First-principles data

r2SCAN run on tetragonal MgMnSi (P4/nmm) (remark: other calculations of this phase find no net moment) finished: net moment per formula unit = 2.37 μB
HSE06 run on RuCu4Au4 (I4/mmm) (remark: another spin order may be lower) finished: total magnetization per formula unit = 2.05 μB
r2SCAN run on orthorhombic ZnBe₃O₄ (Pmn2₁) finished: net magnetic moment = 0.00 μB per formula unit
r2SCAN run on tetragonal CuGaO (I4/mmm) finished: net magnetic moment = 0.00 μB per formula unit
r2SCAN+rVV10 run on monoclinic RbTlCdS₃ (Cc) finished: magnetic moment = 0.00 μB per formula unit
PBEsol run on LiSc4B4O2N (P-3m1) finished: net moment per formula unit = 0.00 μB
PBEsol+SOC run on trigonal Cu₂FeAlO₄ (P3̄m1) (remark: other calculations of this phase find no net moment) finished: net magnetic moment = 1.00 μB/formula unit
BLYP run on orthorhombic FeNi₅Pt (Imm2) (remark: another spin order may be lower) finished: magnetic moment per formula unit = 6.21 μB